Computed values

## Ge2 O6 Sn1 (Pbcn)
DFT-r2SCAN results
energy of formation: -1.8 eV/atom

## Cl1 Mn1 S2 Sb1 (Pnma), Mössbauer signal from 121Sb nuclei
r2SCAN+rVV10 results
isomer shift against InSb (Sb): -6.46 mm/s
quadrupole coupling (Sb): 9.10 mm/s
field gradient Vzz (Sb): -20.8 ×10²¹ V/m²
field gradient's asymmetry (Sb): 0.09

## Cr1 Li1 Ni1 O8 P2 (Pmma)
r2SCAN+U results
shear modulus: 80 GPa
Young's modulus: 199 GPa

## Ca1 Ga1 In1 Pt1 (C2/m)
DFT-r2SCAN results
states at Fermi level with spin-orbit coupling: 0.39 per eV per atom